Simulation summary

| Formula | Space group | System | Method | Median free path of the heat carriers [nm] | Median group velocity of heat-carrying phonons [km/s] | τ_median of heat-conducting phonons [ps] |
|---|---|---|---|---|---|---|
| μ-Nb6Co7 | R-3m | at 300 K | r2SCAN | 32 | 2.5 | 12 |